half-Heusler LiGaSi
functional: r2SCAN + SOC
valence split off energy: 0.080 eV
valence spin splitting: 0.00 meV
conduction spin splitting: 0.00 meV

LiH2AsO4 in Pna21
functional: r²SCAN
remark: without LO-TO splitting
top optical phonon: 2854 cm⁻¹